First-principles data

the strontium iron molybdenum oxide Sr3Fe2MoO9 [C2/m, #12] was studied in r²SCAN+U shifted to the HSE06 gap, where its refractive index extrapolated to infinite wavelength equals 2.29, its optical dielectric constant equals 5.25, its n(589 nm) equals 2.44, its long-wavelength birefringence equals 0.022, its refractive-index anisotropy at 589 nm equals 0.038 and its direct absorption onset at α = 1 μm⁻¹ equals 2.81 eV. the barium calcium selenide BaCa2Se3 [P-3m1, #164] was studied in r²SCAN+rVV10 shifted to the HSE06 gap, where its refractive index extrapolated to infinite wavelength equals 2.24, its optical dielectric constant equals 5.03, its n(589 nm) equals 2.36, its long-wavelength birefringence equals 0.015, its refractive-index anisotropy at 589 nm equals 0.023 and its V-number equals 13. Within r²SCAN shifted to the HSE06 gap, Ge2O3F2 [P-1, #2] is found to have a refractive index extrapolated to infinite wavelength of 1.80, an optical dielectric constant of 3.22, a n(589 nm) of 1.82, a long-wavelength birefringence of 0.095, a refractive-index anisotropy at 589 nm of 0.098 and a V-number of 45. Within r²SCAN+rVV10 shifted to the HSE06 gap, (C6H10N2)Cl2 [P-1, #2] is found to have a refractive index extrapolated to infinite wavelength of 1.77, an optical dielectric constant of 3.13, a n(589 nm) of 1.81, a long-wavelength birefringence of 0.257, a refractive-index anisotropy at 589 nm of 0.284 and a V-number of 30. Within r²SCAN+U shifted to the HSE06 gap, Mn5Si3O12 [I41/a] is found to have a refractive index extrapolated to infinite wavelength of 1.91, an optical dielectric constant of 3.64, a n(589 nm) of 1.96, a long-wavelength birefringence of 0.022, a refractive-index anisotropy at 589 nm of 0.030 and a V-number of 16. Li2SrSiO4 [I-42m] was studied in r²SCAN shifted to the HSE06 gap, where its refractive index extrapolated to infinite wavelength equals 1.67, its optical dielectric constant equals 2.78, its n(589 nm) equals 1.68, its long-wavelength birefringence equals 0.019, its refractive-index anisotropy at 589 nm equals 0.020 and its V-number equals 67. Within r²SCAN shifted to the HSE06 gap, the strontium rhodium oxide Sr6Rh5O15 [R32, #155] is found to have a refractive index extrapolated to infinite wavelength of 2.65, an optical dielectric constant of 7.05, a long-wavelength birefringence of 1.200, a refractive-index anisotropy at 589 nm of 1.092, a direct absorption onset at α = 1 μm⁻¹ of 1.61 eV and a theoretical absorption onset relative to the band gap of 0.07 eV. SrLaCoFeO6 [Cm, #8] was studied in r²SCAN+U shifted to the HSE06 gap, where its refractive index extrapolated to infinite wavelength equals 3.17, its optical dielectric constant equals 10.1, its n(589 nm) equals 2.57, its long-wavelength birefringence equals 0.017, its refractive-index anisotropy at 589 nm equals 0.226 and its direct absorption onset at α = 1 μm⁻¹ equals 1.70 eV. Within r²SCAN+rVV10 shifted to the HSE06 gap, the mercury cadmium sulfide HgCdS2 [P2_1/m, #11] is found to have a refractive index extrapolated to infinite wavelength of 2.63, an optical dielectric constant of 6.93, a n(589 nm) of 2.91, a long-wavelength birefringence of 0.355, a refractive-index anisotropy at 589 nm of 0.621 and a direct absorption onset at α = 1 μm⁻¹ of 1.46 eV. Within r²SCAN+rVV10 shifted to the HSE06 gap, C15H16N2OS [P21] is found to have a refractive index extrapolated to infinite wavelength of 1.79, an optical dielectric constant of 3.19, a n(589 nm) of 1.83, a long-wavelength birefringence of 0.101, a refractive-index anisotropy at 589 nm of 0.106 and a V-number of 23. Within r²SCAN shifted to the HSE06 gap + spin-orbit coupling, C26H22Bi2Br6S4 [P-1] is found to have a refractive index extrapolated to infinite wavelength of 2.18, an optical dielectric constant of 4.74, a n(589 nm) of 2.56, a long-wavelength birefringence of 0.593, a refractive-index anisotropy at 589 nm of 1.087 and a direct absorption onset at α = 1 μm⁻¹ of 2.21 eV. Within r²SCAN shifted to the HSE06 gap, the rubidium scandium titanium oxide RbScTi2O6 [C2/c, #15] is found to have a refractive index extrapolated to infinite wavelength of 1.85, an optical dielectric constant of 3.42, a n(589 nm) of 1.89, a long-wavelength birefringence of 0.064, a refractive-index anisotropy at 589 nm of 0.071 and a V-number of 29.